DFT results

HISS run on Al2MoNb (P4mm) finished: unit-cell volume = 64.42 Å³, number of formula units Z = 1
PET-OMAD-S (machine-learned potential) run on In2ScGaN4 (Cm) finished: conventional cell volume (16 atoms) = 183.7 Å³, volume per atom = 11.48 Å³
DFT (r2SCAN) run on TiKTe2 (R-3m) finished: conventional cell volume (hexagonal axes, Z = 3) = 364.3 Å³
DFT (r2SCAN) run on LaNb2O6 (C2/m) finished: unit cell volume = 256.3 Å³, number of atoms in the cell = 18
PET-OMat-S (machine-learned potential) run on CuSi2P3 (P3m1) finished: unit-cell volume (Z = 1) = 110.1 Å³
DFT (r2SCAN) run on NiHf2 (I4/mcm) finished: volume of the unit cell = 212.6 Å³, number of atoms in the cell = 12
DFT (r2SCAN) run on VAlO4 (I41md) finished: unit-cell volume = 222.5 Å³, number of formula units Z = 4, volume per atom = 9.270 Å³
DFT (PBEsol) run on GeSiO4 (Cmmm) finished: unit cell volume = 103.5 Å³, number of formula units Z = 2
hybrid DFT (HSE06) run on Mo4SrBa3O16 (P1) finished: conventional cell volume = 392.2 Å³, number of atoms in the cell = 24
CHGNet 0.3.0 (machine-learned potential) run on SnGeO4 (P-421m) finished: volume of the unit cell = 133.8 Å³, number of formula units Z = 2, volume per atom = 11.15 Å³
DFT (r2SCAN) run on W2NpNaO8 (I-4) finished: volume of the conventional unit cell = 322.8 Å³, number of atoms in the cell = 24
DFT (r2SCAN) run on InNi2Sb (P-6m2) finished: unit cell volume (Z = 1) = 68.28 Å³, volume per atom = 17.07 Å³